Simulation summary

Within r2SCAN+rVV10 shifted to the HSE06 gap, MgBa2As2 (space group Ibam) is found to have a computed offset of the absorption onset above the band gap of 0.07 eV, an optical absorption edge at 10 μm⁻¹ (direct transitions only) of 2.31 eV, an optical absorption coefficient for vertical transitions at a wavelength of 589 nm of 5.8 per μm and a photovoltaic efficiency limit of a 0.5 μm film from direct optical transitions of 29.4 %.
Within r2SCAN+U shifted to the HSE06 gap, Na2FeSnO4 (space group P2/m) is found to have a computed offset of the absorption onset above the band gap of 0.43 eV, an optical absorption edge at 10 μm⁻¹ (direct transitions only) of 4.55 eV, an optical absorption coefficient for vertical transitions at a wavelength of 589 nm of 0.92 per μm and a photovoltaic efficiency limit of a 0.5 μm film from direct optical transitions of 15.6 %.